{"formula": "AgCu3La3", "sg": "C2/m", "xc": "DFT-r2SCAN", "Cu–Cu nearest-neighbor distance [Å]": 2.48, "nearest-neighbour Cu–Ag distance [Å]": 2.63, "nearest-neighbour La–Ag distance [Å]": 3.08, "nearest-neighbour La–Cu distance [Å]": 3.09}
{"formula": "RbBrF6", "sg": "R-3", "xc": "DFT-r2SCAN", "nearest-neighbour Br–F distance [Å]": 1.88, "nearest-neighbour Rb–F distance [Å]": 2.97}
{"formula": "C16H20O2P2", "sg": "P21/c", "xc": "r²SCAN+rVV10", "nearest-neighbour C–H distance [Å]": 1.08, "nearest-neighbour C–O distance [Å]": 1.36, "C–C nearest-neighbor distance [Å]": 1.38, "nearest-neighbour C–P distance [Å]": 1.71}
{"formula": "W2CoLi2O8", "sg": "P-1", "xc": "r²SCAN+U", "nearest-neighbour W–O distance [Å]": 1.77, "nearest-neighbour Li–O distance [Å]": 1.97, "nearest-neighbour Co–O distance [Å]": 2.06}